Simulation summary

Q: What does r2SCAN give for Ba$_{2}$CN$_{2}$Cl$_{2}$ [C2/m]?
A: The polycrystalline shear modulus in the Voigt-Reuss-Hill approximation is 12.53 GPa, the Young's modulus (Voigt–Reuss–Hill average) is 33.96 GPa, the Poisson's ratio (Hill) is 0.356, the isotropic aggregate V$_{P}$ is 3.899 km s⁻¹ and the shear sound speed (polycrystalline) is 1.845 km s⁻¹.

Task: estimate the PBEsol+DMFT at 600 K, paramagnetic result for Rh$_{3}$V$_{2}$O$_{10}$ [P2$_{1}$/c] (remark: with its metals' d counts shifted unequally).
Answer: DMFT quasiparticle mass enhancement m*/m$_{b}$ 1.26 and Sommerfeld coefficient γ per formula unit from DMFT 26.8 mJ/(mol K²)

Q: What does PBEsol+D3(BJ) give for HgAlAsSe [R3m]?
A: The hole effective mass m$_{h}$* harmonically averaged over directions is 0.101 m_0, the polycrystalline shear modulus in the Voigt-Reuss-Hill approximation is 23.96 GPa, the Young's modulus (Voigt–Reuss–Hill average) is 64.21 GPa, the elastic tensor component C$_{11}$ is 98.66 GPa and the elastic tensor component C$_{12}$ is 46.68 GPa.

Q: What does HSE06 give for the (101) reidite-type hafnium silicate surface (top layer O, then Si, O, O and HfO, from the bulk band edges)?
A: The conduction band minimum below the vacuum level is 2.57 eV.

Task: estimate the r2SCAN result for BaAg$_{2}$Hg$_{2}$O$_{4}$ [P4/nbm].
Answer: static ε$_{r}$ 9.9

Task: estimate the r2SCAN result for Nb$_{4}$VRu$_{5}$ [P4/mmm].
Answer: ε$_{1}$ at 633 nm 6.8 and imaginary part of the dielectric constant at a wavelength of 633 nm 33

Q: What does r2SCAN give for delafossite ScCuO$_{2}$ [R$\bar{3}$m] (uniaxial strain ∥ [0001]: -1.2%)?
A: The E(ε) − E(0) is 1.915 meV per atom and the axial stress under uniaxial loading (tensile positive) is -3.833 GPa.

Q: What does r2SCAN give for the (111) surface of TaFeRu2 [Fm-3m] (ending in half a plane of Fe over Ru)?
A: The magnetization integrated within the sphere around each topmost Fe atom is 3.34 μB and the magnetization integrated within the sphere around each topmost Ru atom is 0.67 μB.

Q: What does HSEsol give for PbZn$_{15}$Be$_{16}$Se$_{32}$ [I$\bar{4}$]?
A: The computed electronic band gap is 2.18 eV.

Q: What does r2SCAN give for Mg$_{30}$CdZnO$_{32}$ [P4/mmm] (remark: without LO-TO splitting)?
A: The highest optical phonon frequency at Γ is 653 cm^-1.

Task: estimate the r2SCAN result for Co$_{2}$GeS$_{4}$ [I$\bar{4}$2m].
Answer: V/N 20.2 Å³/atom

Q: What does HSE06 give for Li$_{5}$Zn$_{2}$Ni$_{3}$In$_{5}$O$_{15}$ [Cm]?
A: The computed electronic band gap is 2.89 eV.

Q: What does r2SCAN give for Cu$_{2}$ZrSn [P6$_{3}$/mmc]?
A: The modulus of rigidity is 55.0 GPa, the elastic modulus is 144 GPa, the Poisson ratio is 0.31, the crystal density is 8.31 g/cm³, the bulk modulus under hydrostatic loading is 126 GPa and the elastic anisotropy index Aᵁ is 0.36.

Q: What does r2SCAN give for TiVSi [I4/mmm] (remark: metallic, and in good metals electrons carry most of the heat)?
A: The carrier thermal conductivity at room temperature according to the Wiedemann–Franz law is 19 W/(m K), the ratio of bulk to shear moduli (K/G) is 2.91, the longitudinal elastic wave velocity (v$_{l}$) is 7.07 km s⁻¹, the transverse acoustic velocity is 3.43 km s⁻¹, the average acoustic velocity is 3.86 km s⁻¹, the Θ$_{D}$ is 472 K and the κ$_{ph}$,min is 1.3 W/(m K).

Task: estimate the r2SCAN+rVV10 shifted to the HSE06 gap result for Re2OCl8 [C2/m].
Answer: photon energy at which the direct absorption coefficient reaches 10 μm⁻¹ 1.82 eV, direct contribution to the absorption coefficient at 589 nm 26 per μm and η$_{max}$ of an ideal 0.5 μm thick solar cell (direct transitions only) 31.3 %

Task: estimate the r2SCAN+rVV10 result for CsTa(PO4)2 [C2/m].
Answer: crystal density 4.27 g/cm³, ΔE vs. competing phases -22 meV per atom and energy of cohesion 5.96 eV per atom